crystal, symmetry, system, theory, remark, result
SrB2Se4, Cc, -, r2SCAN, -, hull distance 35 meV atom⁻¹; crystal binding energy relative to isolated atoms 4.27 eV/atom; mass per unit volume 4.27 g/cm3
ZrMoSi, P-62m, -, r²SCAN+rVV10, -, volume 17 Å3/atom
Ba2CaC6O6N6, R-3, O on N's site, DD-RSH-CAM, -, (−/+) transition level above the valence band 5.55 eV; (−/+) transition level below the conduction band 2.26 eV
MoLiO2, "R-3m, rhombohedral", temperature: 600 K, r²SCAN+U, -, median MFP of heat-carrying phonons 2.7 nm; median group velocity v_g of the heat carriers 3.4 km s⁻¹; τ_median of heat-conducting phonons 0.79 ps
amorphous Si95Zr5 oxynitride with 23% N, -, -, r²SCAN+rVV10, a learned potential made the glass, dens. 2.69 g/cm3
chalcopyrite silver aluminum selenide, -, uniaxial strain ε = +2% along [001], PBEsol, without LO-TO splitting, highest phonon wavenumber at q = 0 (without LO–TO splitting) 353 cm⁻¹
Ca4GeN4, "P2_1/c, monoclinic", "V_N, 4e site at (0.09, 0.75, 0.51), most favorable growth conditions for the defect", r²SCAN with HSE06 band edges, further charges may be stable, ΔE_f(q = +3) with the Fermi energy at the VBM -2.37 eV; ΔE_f(q = +2) with the Fermi energy at the VBM -1.91 eV; ΔE_f(q = +1) with the Fermi energy at the VBM -1.07 eV; ΔE_f(q = 0) with the Fermi energy at the VBM 1.36 eV
NpLi2SbTe4, "P2/m, monoclinic", -, r²SCAN+rVV10 shifted to the HSE06 gap, -, computed absorption onset energy minus bandgap 0.40 eV; photon energy at which the direct absorption coefficient reaches 10 μm⁻¹ 2.22 eV; direct absorption coefficient at 589 nm 7.0 per μm; photovoltaic efficiency limit of a 0.5 μm film from direct optical transitions 23.2 %
Sc4Au3Ga, R-3m, -, r2SCAN, -, d_NN(Sc–Au) 2.83 Å; d_NN(Sc–Ga) 2.94 Å
LaB3F12, "P6_3/m, hexagonal", -, r2SCAN, -, mean La on-site force constant 220 N/m; mean B on-site force constant 585 N/m; mean F on-site force constant 221 N/m
Mg3Y3AuAgCu, P3, "neutral Cu-on-Mg antisite, 27-atom cell", r2SCAN, -, density of electronic states g(E) within roughly 0.4 eV on either side of the Fermi level 0.743 states/eV per atom
"InGaSb2(100) [zincblende (110)]/HgCdTe2(100) [zincblende (110)], lattice match 3", -, -, r²SCAN+rVV10, -, work of separation W_sep 0.92 J m⁻²; minimum atom–atom separation across the interface 2.71 Å; interface dipole energy 0.06 eV
C8H10Cu2F4N4O2, P21/c, -, r²SCAN+rVV10, -, effective mass of holes in the a direction 2.3 m_0
InGaZnO4 (IGZO), "P2/m, monoclinic", "(Ga_Zn–N_O) defect complex, chemically ordered alloy", r2SCAN, -, "lowest obtained energy ΔE_min at 3.79 Å defect spacing and charge 0, measured from the closest-pair configuration 0.54 eV; lowest obtained energy ΔE_min at 3.85 Å defect spacing and charge 0, measured from the closest-pair configuration 0.56 eV; lowest obtained energy ΔE_min at 4.04 Å defect spacing and charge 0, measured from the closest-pair configuration 0.42 eV; lowest obtained energy ΔE_min at 5.02 Å defect spacing and charge 0, measured from the closest-pair configuration 0.54 eV"
a-Hf2Sc2O7/monolayer WSe2 heterojunction, -, -, r2SCAN, a learned potential made the glass; this method failed its lab check, dielectric film density 6.481 g/cm3; ε_∞ of the gate dielectric 4.061
InCu4, "Imma, orthorhombic", -, r2SCAN, -, ρλ product along the least favorable axis 11.2 ×10⁻¹⁶ Ω m²